DFT results

compound & space group & system & method & remark & result \\
\hline
SnSiC & #164 & - & GGA-PBEsol & - & lowest optical phonon frequency at Γ (imaginary shown as negative) 71.61 1/cm \\
CaMn$_2$P$_2$ & #164 & - & HSEsol & doubtful: it relaxed to a cell whose proportions differ from the given one's by over 8% & lowest optical phonon frequency at Γ (imaginary shown as negative) 126.7 1/cm \\
In3GaP2Sb2 & R3m & - & HSE06 & - & lowest optical phonon frequency at Γ (imaginary shown as negative) 33.49 1/cm \\
Nb$_3$HfCN$_3$ & #107 & - & GGA-PBEsol & - & lowest optical phonon frequency at Γ (imaginary shown as negative) 142.0 1/cm \\
pseudowollastonite-type SrSiO$_3$ & - & -1.6% (100) biaxial strain & rigid-ion Morse (force field) & - & lowest optical phonon frequency at Γ (imaginary shown as negative) 67.31 1/cm \\
Zr$_5$Mo & #12 & ε$_{biax}$ = +2.4% in the (001) plane, all other strains zero & GGA-PBEsol & - & lowest optical phonon frequency at Γ (imaginary shown as negative) -27.02 1/cm \\
Ta$_3$ZrW$_2$ & #123 & +2% uniaxial strain parallel to [001] & r²SCAN & - & lowest optical phonon frequency at Γ (imaginary shown as negative) 58.52 1/cm \\
Al3As2Sb & I-4m2 & at 4 GPa & GGA-PBEsol & - & lowest optical phonon frequency at Γ (imaginary shown as negative) 58.84 1/cm; orientation-averaged phonon thermal conductivity at 300 K 25.93 W/(m K); phonon thermal conductivity perpendicular to the c-axis at 300 K 29.44 W/(m K); average κ$_L$ at 300 K (isotopically pure) 26.21 W/(m K) \\